Simulation summary

Within GGA-PBEsol, LiNi2AsP [Cmcm] is found to have a volume of the conventional unit cell of 275.4 Å³ and a number of atoms in the cell of 20.
Within PET-OMAD-S+D3(BJ) (machine-learned potential), CsKTeBr₄I₂ [I-4m2] is found to have a volume of the conventional unit cell (Z = 2) of 621.0 Å³ and a volume per atom of 34.50 Å³.